Calculated properties

formula	space group	theory	result
SrPt4In	F-43m	PET-OMat-S (machine-learned potential)	unit cell volume (Z = 4) 464.5 Å³; volume per atom 19.35 Å³
Ta2Ga3Ag3	P-4m2	PBE	unit cell volume (Z = 1) 136.8 Å³; volume per atom 17.10 Å³
Ag2Si	Fm-3m	r2SCAN	unit cell volume (Z = 4) 218.4 Å³
bcc Fe	Im-3m	PBE	unit cell volume 22.92 Å³; number of atoms in the cell 2
CsCl-type UBi	-	PBEsol	unit cell volume (Z = 1) 53.03 Å³; volume per atom 26.52 Å³
CdGa2S4	C2	r2SCAN	unit cell volume (Z = 2) 319.4 Å³
ScBN2	Cm	PBE	unit cell volume (24 atoms) 250.0 Å³
CuMnVF6	P42nm	MACE-MPA-0 (machine-learned potential)	unit cell volume (18 atoms) 238.8 Å³